Q: What does r2SCAN give for Ti$_{6}$CN$_{2}$ (P4$_{2}$/mnm, tetragonal)?
A: The ħΩ_p is 3.4 eV, the v$_{F}$,rms is 0.33 ×10⁶ m/s, the N(E$_{F}$) for both spins is 0.49 per eV per atom, the electron-phonon coupling strength is 0.32, the λ$_{tr}$ is 0.34 and the phonon energy at which the cumulative transport electron-phonon coupling reaches half its total is 31 meV.